(1 0 3) SrNi2Sb2 surface (I4/mmm, no. 139), terminated by Ni over Sb by DFT-r2SCAN -> electron work function 3.9 eV
(1 0 1) Fe5B2P surface (I4/mcm, no. 140), terminated by P over Fe by DFT-r2SCAN -> electron work function 4.9 eV
(0 0 1) Ti3Rh2Pt2 surface (C2/m, no. 12), 18.8 Å thick by SG4 -> electron work function 4.3 eV
(1 1 0) full-Heusler Mn2TiAl surface by DFT-r2SCAN -> electron work function 4.2 eV
rock-salt YSb (Fm-3m), (100) surface, ending in YSb over YSb by r2SCAN+rVV10 -> electron work function 4.1 eV
(0001) Ca2PdAuAs2 surface (P-6m2, no. 187), terminated by AuAs over Ca by DFT-r2SCAN -> electron work function 5.6 eV
TbNi2Ge2 (I4/mmm), (105) surface, no spin by DFT-r2SCAN -> electron work function 3.9 eV
CaMgP (I4/mmm), (100) surface, 10.2 Å film by DFT (LDA) -> electron work function 3.6 eV
SrIrZn2 (R-3m), (11-20) surface, 8.6 Å film by DFT-r2SCAN -> electron work function 3.7 eV
WRh2 (Pnma), (010) surface, 4.3 Å film by DFT-PBEsol -> electron work function 5.1 eV
(0 1 0) TaNb2Mo2Si10 surface (Fmmm, no. 69), 8.0 Å thick by v2-sregTM -> electron work function 4.4 eV
(0 2 3) AgTe5 surface (Cmcm, no. 63) by r2SCAN+rVV10 -> electron work function 5.1 eV
(10-10) PdPt3Bi4 surface (P-3m1, no. 164) by DFT-PBEsol -> electron work function 4.2 eV
(01-11) Mo4N2H surface (P-3m1, no. 164) by DFT-r2SCAN -> electron work function 4.3 eV
(1 0 0) TaV4W surface (F-43m, no. 216), terminated by a half-occupied layer of Ta over 2 V by DFT-r2SCAN -> electron work function 3.9 eV
(0 0 1) B1 ThC surface, 5.3 Å thick by DFT-PBEsol -> electron work function 2.6 eV
(1 1 2) SmCuSb2 surface (P4/nmm, no. 129) by DFT-PBEsol -> electron work function 4.2 eV
(1 0 1) Sr2IrIn8 surface (P4/mmm, no. 123), terminated by In over In and Sr by DFT-r2SCAN -> electron work function 3.5 eV
(1 0 0) Pd2Au5 surface (C2/c, no. 15) by DFT-r2SCAN -> electron work function 5.1 eV
Ta2WRu (Fm-3m), (211) surface by DFT-r2SCAN -> electron work function 4.0 eV
(2 1 1) L21 Pd2ZrIn surface by DFT-r2SCAN -> electron work function 3.9 eV
CrGe (P213), (110) surface by DFT-r2SCAN -> electron work function 4.7 eV
(1 0 1) SrMnCuGe2 surface (I-4m2, no. 119), terminated by a half-occupied layer of Sr over Mn by DFT-r2SCAN -> electron work function 2.8 eV
(2 1 0) NbCuSi surface (Pnma, no. 62) by DFT-r2SCAN -> electron work function 4.7 eV